Computed values

Ag2MgSnSe4 [I-4], electrons
functional: r2SCAN+SOC
remark: The undoped crystal's own electrons and holes change the coefficient by 10 μV/K or more up to 10¹⁸ per cm³ at 900 K, and the second set's often at heavier doping and lower temperature too. Those values hang on the gap, and on giving electrons and holes the same relaxation time. r2SCAN usually makes a gap too narrow. HSE06 gives these bands a gap of 1.27 eV
thermoelectric power at 900 K and a carrier density of 1e+18 cm⁻³: -362 uV/K
thermoelectric power at 900 K and a carrier density of 1e+19 cm⁻³: -205 uV/K
thermoelectric power at 900 K and a carrier density of 1e+20 cm⁻³: -88 uV/K

ZnHg3S4 [P-43m, #215], antisite sulfur on the zinc sublattice
functional: r2SCAN+rVV10 with HSE06 band edges
number of unpaired electrons in the +2 charge state: 0.00
number of unpaired electrons in the +1 charge state: 1
number of unpaired electrons in the 0 charge state: 0.00

Mn3HgTe4 [Pm]
functional: rev-vdW-DF2+SOC
remark: not the ground state
D(E) averaged from about 0.2 eV below to about 0.2 eV above E_F: 0.285 states/eV per atom
maximum spin magnetic moment on a single atom: 4.284 μB
maximum absolute site-resolved orbital moment m_orb: 0.030 μB

TaNb2In [Cmmm]
functional: DFT-r2SCAN
ε_2 at 3 eV excluding the intraband (Drude) term: 18
ε_2 at 5 eV excluding the intraband (Drude) term: 16